| compound | symmetry | method | result |
|---|---|---|---|
| Ba3Mg7Au4 | C2/m | r2SCAN meta-GGA | resistivity–mean free path product along the worst axis 29.9 ×10⁻¹⁶ Ω m² |
| Mg₃Rh₂Au | Cmmm, orthorhombic | r2SCAN meta-GGA | resistivity–mean free path product along the worst axis 24.8 ×10⁻¹⁶ Ω m² |
| HfTiCSe | P3̄m1, trigonal | r2SCAN meta-GGA | resistivity–mean free path product along the worst axis 61.5 ×10⁻¹⁶ Ω m² |
| YAu₂Al₅ | Immm, orthorhombic | r2SCAN meta-GGA | resistivity–mean free path product along the worst axis 23.4 ×10⁻¹⁶ Ω m² |
| NbSe3 | Cmcm | r2SCAN+rVV10 | resistivity–mean free path product along the worst axis 82.0 ×10⁻¹⁶ Ω m² |
| MgAuAl₄Ge₂ | R3̄m, rhombohedral | r2SCAN meta-GGA | resistivity–mean free path product along the worst axis 45.3 ×10⁻¹⁶ Ω m² |
| Ba₁₀Al₃Ge₇ | P6₃/mcm, hexagonal | r2SCAN meta-GGA | resistivity–mean free path product along the worst axis 203 ×10⁻¹⁶ Ω m²; current spin polarization 50 % |
| Y₄RuSn | C2/c, monoclinic | r2SCAN meta-GGA | resistivity–mean free path product along the worst axis 53.5 ×10⁻¹⁶ Ω m²; current spin polarization -7 % |